tetragonal Ag2MgSnSe4 (I-4), free holes by HSE06 + SOC → peak relaxation-time-normalized power factor at 300 K 7.9 ×10¹⁰ W/(m K² s), peak relaxation-time-normalized power factor at 600 K 24 ×10¹⁰ W/(m K² s), peak relaxation-time-normalized power factor at 900 K 40 ×10¹⁰ W/(m K² s)
trigonal PtRh2 (P-3m1), cell parameters taken from PtPd2 by PBEsol → density of states N(E) averaged over approximately EF ± 0.2 eV 1.690 states/eV per atom, mean Fermi speed 3.809 10⁵ m/s, intraband plasma frequency ωp (isotropic average) 8.072 eV, basal-plane Drude plasma energy ħω_p 8.392 eV, bulk resistivity × MFP, directional mean 3.761 10⁻¹⁶ Ω m², in-plane ρλ product 3.547 10⁻¹⁶ Ω m²
HeLa2Ru4P4 (Pm), no spin by r2SCAN → ρ_calc 6.86 g/cm^3, cohesion energy 5.19 eV atom⁻¹, density of states at the Fermi level 0.306 per eV per atom
trigonal cesium hexafluorohafnate (P-3m1) by r2SCAN+D3 → ΔEf -3.74 eV atom⁻¹
cubic Ni3Pb (Pm-3m) by PBEsol → computed band gap 0.00 eV
Sc2Ga3Al (P63/mmc) by r2SCAN → imaginary part of the dielectric constant due to interband transitions at 3 eV 21, imaginary part of the dielectric constant due to interband transitions at 5 eV 10
Ac2ZnCrO6 (P4/mmm) by r2SCAN+U → mean Bader effective charge QB of Zn 1.37 e, mean Bader effective charge QB of Cr 2.06 e, mean Bader effective charge QB of Ac 2.29 e, mean Bader effective charge QB of O -1.34 e
Pd5GaAl2 (Cmmm) by r2SCAN → average vacancy-set energy 0.88 eV
tetragonal Sc2MgPd4In (P4/mmm) by r2SCAN → Sc 3d PDOS per atom integrated over occupied states 1.7, centre of gravity of the occupied Sc 3d states with respect to the Fermi energy -2.55 eV, Pd 4d PDOS per atom integrated over occupied states 9.4, centre of gravity of the occupied Pd 4d states with respect to the Fermi energy -3.41 eV, In 5s PDOS per atom integrated over occupied states 1.2, centre of gravity of the occupied In 5s states with respect to the Fermi energy -6.23 eV
triclinic MnC6O6N2H6S2F6 (P-1) by r2SCAN+U+rVV10 → magnetization M 0.17 μB per atom
orthorhombic TiCuSi (Pnma), (101)-oriented surface by r2SCAN → surface energy 2.14 J/m^2
ZrV4Hf (F-43m) by rev-vdW-DF2 → density of states N(E) averaged over approximately EF ± 0.2 eV 1.994 states/eV per atom
hexagonal PrRhIn (P-62m) by r2SCAN → L* value 77, a* -2, CIE b* -5, CIE 1976 a,b chroma 5
monoclinic C4H6N4O (P21/c) by r2SCAN + SOC → VB spin splitting 0.00 meV, valence-band spin-splitting coefficient α 0.00 eV Å, conduction-band spin splitting Δc 0.00 meV, conduction-band spin-splitting constant α 0.00 eV Å
orthorhombic FrSmZnSe3 (Cmcm) by r2SCAN+rVV10 → me* along a 0.28 m₀, electron mass parallel to the c-axis 0.56 m₀, me*[010] 1.1 m₀
defect chalcopyrite CdAl2Te4 (I-4), nitrogen atom occupying a tellurium lattice site (N(Te)) by HSE06 (remark: further charges may be stable) → ε(0/1-) − Ev 0.32 eV, Ec − ε(0/1-) 2.25 eV
Na3Tl3CrO8 (R-3m) by r2SCAN shifted to the HSE06 gap → refractive index extrapolated to infinite wavelength 2.20, high-frequency relative permittivity 4.83, real part of the complex refractive index at 589 nm 2.45, birefringence in the long-wavelength limit 0.348, double refraction for 589 nm light 0.656, direct absorption edge (α = 1 μm⁻¹) 2.01 eV
rhombohedral SrPd (R-3m) by r2SCAN → lowest zone-center optical phonon frequency (negative if imaginary) 69.85 cm^-1
amorphous Si57Mg32Sc11 oxide by a learned potential → volumetric mass density 2.625 g/cm^3, atomic number density 75.809 atoms/nm³, ⟨CN_cation⟩ 4.419
grattarolaite (Fe3O3(PO4)) (R3m) by harmonic phonons (r2SCAN, with PBEsol+U's Born charges) → lowest optical phonon frequency ω_opt(Γ) in r2SCAN (< 0 if imaginary) 48 cm^-1, largest vibrational wavenumber at the Brillouin-zone centre (r2SCAN, LO shift omitted) 1069 cm^-1, r2SCAN minimum phonon frequency ω_min over cell-doubling modes (< 0 if imaginary) 64 cm^-1, largest imaginary phonon frequency (r2SCAN, given as negative, 0 if none) 0 cm^-1, maximum phonon frequency (r2SCAN) 1133 cm^-1, first moment of the normalized r2SCAN phonon density of states 427 cm^-1
rhombohedral K2Pb(SeO4)2 (R-3m) by r2SCAN → Se 4p PDOS per atom integrated over occupied states 1.4, mean energy of the filled selenium 4p states measured from the valence band edge -5.27 eV, O 2p PDOS per atom integrated over occupied states 4.9, mean energy of the filled oxygen 2p states measured from the valence band edge -2.22 eV
Rb3NaSe2 (Ibam) by r2SCAN+rVV10 → distance between the nearest sodium and selenium atoms 2.96 Å, distance between the nearest rubidium and selenium atoms 3.33 Å
NpAsSe (P4/nmm), neutral As vacancy, 24-atom cell, from the pure elements by PBEsol → E_f 1.60 eV
perovskite LaLuO3(100) grown on cubic NiAl(110) by r2SCAN+rVV10 (remark: an idealized interface; this method failed its lab check) → clamped-ion inverse interface capacitance 0.7 m²/F, frozen-ion interfacial contribution to the equivalent oxide thickness 0.2 Å